DFT results

| compound | symmetry | system | theory | κL [W/mK] | κL (isotopically pure) [W/mK] | lattice thermal conductivity at a grain size of 100 nm [W/mK] | lattice component of thermal diffusivity [mm²/s] | ρc_v [MJ/(m³ K)] | specific-heat-weighted anharmonic phonon linewidth in percent of frequency |
|---|---|---|---|---|---|---|---|---|---|
| CsGdS2 | P63/mmc | at 300 K | r2SCAN+rVV10 | 3.9 | 3.9 | 2.7 | 2.9 | 1.34 | 1.6 |